With r2SCAN+rVV10, we obtain for dithallium triselenide (Tl2Se3) (C2/c, No. 15) a density of states effective mass for electrons of 0.38 m₀, a conduction band effective density of states N_c at 300 K of 5.8e+18 cm^-3, a CB1–CB2 separation of 0.69 eV, an effective mass of holes of 0.81 m₀, a valence-band density-of-states effective mass of 2.0 m₀ and an effective valence band density of states (300 K) of 7.3e+19 cm^-3.
Calculations on hexagonal zinc monosulfide (uniaxial strain ∥ [1-100]: +2.25%, transverse dimensions constant) with PBEsol yield a computed direct gap E_g,dir of 2.033 eV. As measured, unstrained ZnS (2H, P63mc) has a band gap of 3.91 eV (2 K, gap at Gamma).
With r2SCAN, we obtain for La2Cu3Au2 (C2/m, No. 12) (remark: metallic, and in good metals electrons carry most of the heat) a bulk-to-shear modulus ratio of 3.17, a P-wave velocity V_P of 3.42 km s⁻¹, a transverse sound velocity of 1.61 km s⁻¹, an average sound velocity of 1.82 km s⁻¹, a Debye temperature of 195 K and a κ_ph,min of 0.48 W/(m K).
With PBEsol, we obtain for a neutral niobium-on-germanium antisite defect (NbGe) in ZrNbCGe (P-3m1, No. 164) (32-atom supercell, referenced to the pure elements) a defect formation energy of 2.76 eV.
Calculations on Er2P3N7 (P-421m, No. 113) with r2SCAN shifted to the HSE06 gap (remark: 4f levels left out) yield a direct optical absorption onset E_onset at 1 μm⁻¹ of 5.35 eV, a computed absorption onset relative to the band gap of 0.75 eV, a direct optical absorption onset E_onset at 10 μm⁻¹ of 5.94 eV, a direct absorption coefficient at 589 nm of 0.00 per μm and an ideal solar conversion efficiency of a 0.5 micron thick PV cell without phonon-assisted absorption of 0.0 %.
With r2SCAN, we obtain for Ga4Al2PSb5 (P3m1, No. 156) (uniaxial strain ∥ [1-100]: +1.5%) a V/N of 27.7 Å³/atom.
Calculations on Bi4As2S3 (P-3m1, No. 164) with r2SCAN+D3(BJ) yield a conduction-band effective mass of 0.13 m₀.
Calculations on ScAu2Zn2Ga (P-3m1) with r2SCAN yield a computed E_g^SOC of 0.00 eV.
With PBEsol, we obtain for neutral interstitial magnesium (Mg_{i}) in MgZr3 (Pmmn, No. 59) (32-site supercell) a density of electronic states g(E) within roughly 0.4 eV on either side of the Fermi level of 1.011 states/eV per atom.
With r2SCAN, we obtain for Be4AlAsSe4 (R3m, No. 160) a mass density of 4.08 g/cc and an E_coh per atom of 4.00 eV/atom.
With r2SCAN+rVV10, we obtain for Sr3In2As4 (C2/c, No. 15) a single-crystal elastic constant C46 of -5.3 GPa.
With HSE06, we obtain for BaIn2ZrF8 (P2/m, No. 10) an optical dielectric constant of 2.83, an index of refraction of 1.68, a birefringence magnitude of 0.080, a below-bandgap Fresnel reflectance of 0.065 and an optical polarizability of 20.4 Å³ per formula unit.